formula, space group, theory, distance to the next valence band [eV]
C13H14N4O3S, P-1, r2SCAN+rVV10, 0.00
Cs2RbMgI5, Immm, r2SCAN+rVV10, 0.04
Tl2AgF7, Cmmm, r²SCAN, 0.00
BaBe8As6, R-3, r²SCAN, 0.00
YTa3O9, P1, r²SCAN, 0.04
Ag2PbZrF8, Pmmm, r²SCAN, 0.19
Cs2AgAlAs2, Ibam, r2SCAN+rVV10, 0.21
NdP5O14, P21/c, r²SCAN, 0.00